[HSE06+D3] CdZn2Se3 (P21/m): unit cell volume = 283.6 Å³, number of atoms in the cell = 12
[DFT (LDA)] SrZnGa2Sn (Imm2): unit cell volume (Z = 2) = 214.4 Å³